[r²SCAN] Zn4Mg2Sr3 (space group C2/m, monoclinic): unscreened plasma energy of free electrons = 3.48 eV, least unscreened plasma energy over polarisations = 2.52 eV, lowest plasmon = 10.42 eV, plasmonic quality −ε1/ε2 at 633 nm = 0.92, sunlight absorbed by an opaque piece = 28 %, daylight through a 10 nm film = 37 %
[HSE06] wurtzite AlN (space group P6_3mc, hexagonal), Ru_{i} migration, 2+ charge state: migration barrier (within the (0 0 1) plane) = 3.45 eV
[PET-OMat-S (machine-learned potential)] Al2RhRu2Mo (space group P4mm, tetragonal): shear modulus (Hill average) = 99.04 GPa, Young's modulus (Hill average) = 257.8 GPa, elastic constant C11 = 328.0 GPa, elastic constant C12 = 127.6 GPa, elastic constant C13 = 189.1 GPa, elastic constant C33 = 282.1 GPa
[r²SCAN] Zn3Rh2Sr (space group P6/mmm, hexagonal): wavelength (dip in reflectance) = 520 nm, reflectance (dip in reflectance) = 42 %